1. MnAlSi (Pnma): HSE06 hybrid DFT calculated bandgap energy 1.9 eV
2. AcMn2SnO6 (P1): r²SCAN+U magnetization M 0.0 μB/atom
3. Cs2AgAlCl6 (Fm-3m): M08-SO calculated bandgap energy 6.7 eV
4. α-SrCr2O4 (201) surface, outermost layer Sr (out of SrO8), subsurface 8 O (out of SrO8) and Sr2Cr8: r²SCAN+U energy of filled surface states above the top of the valence band 0.56 eV, bulk CBM minus lowest unoccupied surface-state energy 0.59 eV, direction-averaged surface stress (tensile positive) 0.3 N/m
5. CsAgV2Cl8 (P-3): r²SCAN with spin–orbit coupling μ_orb of V (spins ∥ c) -0.030 μ_B, mL(V) with spins along the a direction -0.029 μ_B
6. Ca5MnS6 (C2/m), at a temperature of 300 K: r2SCAN meta-GGA ω at 50% κph accumulation 66 1/cm, ω at 90% κph accumulation 251 1/cm
7. Sr2CuO3 (distrontium cuprate) (Immm), (010)-plane biaxial strain: +2%, cell clamped out of plane: optB88-vdW D(E) averaged from about 0.2 eV below to about 0.2 eV above EF 0.126 states/eV per atom
8. NbTe5 (Cmcm): vdW-DF3-opt2 magnetization M 0.0 μB/atom
9. MoPd12 (Im-3), (001) surface, 3.7 Å film: TM E_vac − EF 4.8 eV
10. TiSi2O6 (C2/c): r2SCAN meta-GGA maximum polar LO phonon wavenumber 1198 1/cm
11. Rh4Al (I4/m): r2SCAN meta-GGA elastic shear modulus 112 GPa, E 292 GPa, Poisson's ratio 0.30, ρ_calc 10.6 g/cm³, inverse volume compressibility 248 GPa, Ranganathan–Ostoja-Starzewski anisotropy index 0.74
12. Au3Sn2Ge2 (C2/m): r2SCAN meta-GGA DOS(EF) (with SOC) 0.32 per eV per atom
13. BaTa2O6 (barium metatantalate) (Pbam): the study of doping limits (r²SCAN, against HSE06's band edges) p-type Fermi level limit above Ev 1.09 eV, depth of the n-type pinning level below the bottom of the conduction band -0.27 eV
14. KSrVO4 (potassium strontium vanadate) (Pnma): G₀W₀@r²SCAN (with r²SCAN's spin-orbit coupling added) minimum vertical band gap from one-shot GW with spin-orbit coupling 6.63 eV, calculated difference between the direct and fundamental band gaps (G0W0+SOC) 0.00 eV
15. BaSn2O3 (C2/c): r2SCAN meta-GGA ρ_calc 5.59 g/cm³, formation energy with respect to competing phases 83 meV/atom, cohesion energy 4.82 eV/atom
16. PbFCl-type praseodymium oxychloride, at a temperature of 600 K: r2SCAN meta-GGA κL 2.9 W m-1 K-1, lattice contribution to thermal conductivity in the isotopically pure limit 2.9 W m-1 K-1, lattice thermal conductivity at a grain size of 100 nm 2.5 W m-1 K-1, thermal diffusivity due to phonons 1.4 mm²/s, constant-volume volumetric heat capacity ρc_v 2.09 MJ/(m³ K), heat-capacity-weighted phonon–phonon linewidth in per cent of frequency 4.6